AuCu₄Ag in No. 216
functional: PET-OMat-S (machine-learned potential)
volume of the unit cell (24 atoms): 333.2 Å³
volume per atom: 13.88 Å³

YAu₂Ga₂ in No. 139
functional: DFT-r2SCAN
volume of the unit cell: 197.0 Å³
number of formula units Z: 2
volume per atom: 19.70 Å³

Cd₅HgS₄Te₂ in No. 1
functional: DFT-PBEsol
volume of the unit cell (12 atoms): 331.5 Å³

MgB₂ON₂ in No. 36
functional: DFT-r2SCAN
volume of the unit cell: 190.1 Å³
number of formula units Z: 4

NaLiZnSe₂ in No. 12
functional: DFT-HSE06
volume of the unit cell (20 atoms): 449.1 Å³

Ti2VCN2 in P-3m1
functional: SevenNet-0 (machine-learned potential)
volume of the unit cell: 57.80 Å³
number of formula units Z: 1
volume per atom: 9.633 Å³

Ti2NbMo5 in I4/mmm
functional: PET-OMAD-S (machine-learned potential)
volume of the unit cell (Z = 2): 248.1 Å³

CrB-type NbB in Cmcm
functional: DFT-r2SCAN
volume of the unit cell (Z = 4): 91.33 Å³

Y2RhPt5 in P4/mmm
functional: DFT-PBE
volume of the unit cell: 138.7 Å³
number of atoms in the cell: 8

Rb₄IBr₃F₄ in No. 38
functional: PET-MAD-S 1.6 (machine-learned potential)
volume of the unit cell (Z = 2): 662.4 Å³
volume per atom: 27.60 Å³

Zr₅Ge₃Si in No. 193
functional: DFT-r2SCAN
volume of the unit cell: 339.8 Å³
number of atoms in the cell: 18

indium sulfide (In₂S₃) in No. 9
functional: r²SCAN+rVV10
volume of the unit cell (Z = 4): 518.2 Å³

tin dioxide (SnO₂) in No. 164
functional: r²SCAN+rVV10
volume of the unit cell (Z = 1): 39.48 Å³

Ba3SrS4 in Cmmm
functional: r²SCAN+rVV10
volume of the unit cell (16 atoms): 500.6 Å³
volume per atom: 31.29 Å³

HfMoN₂ in No. 164
functional: MACE-MPA-0 (machine-learned potential)
volume of the unit cell (Z = 1): 45.07 Å³
volume per atom: 11.27 Å³

Sn₄Zn₂S₃Se₃ in No. 12
functional: MACE-MPA-0 (machine-learned potential)
volume of the unit cell (24 atoms): 577.6 Å³

zinc-blende aluminum phosphide
functional: DFT-PBEsol
volume of the unit cell (Z = 4): 163.4 Å³
volume per atom: 20.43 Å³

Zr2AlC in R3m
functional: OFR2
volume of the unit cell (hexagonal axes, 12 atoms): 205.8 Å³

CsNaZnS2 in C2/c
functional: DFT-PBEsol
volume of the unit cell (Z = 4): 513.7 Å³

TaRu3 in R-3m
functional: r²SCAN+SOC
volume of the unit cell (hexagonal axes, Z = 9): 522.5 Å³

B2 cesium chloride
functional: DFT-PBE
volume of the unit cell (Z = 1): 74.16 Å³

K₂LiIrH₆ in No. 164
functional: PBEsol0+SOC
volume of the unit cell: 137.2 Å³
number of atoms in the cell: 10

sodium strontium orthoborate (NaSrBO₃) in No. 14
functional: DFT-r2SCAN
volume of the unit cell: 291.4 Å³
number of formula units Z: 4

nickel oxide (NiO) in No. 129
functional: DFT (LDA)
volume of the unit cell (Z = 2): 38.61 Å³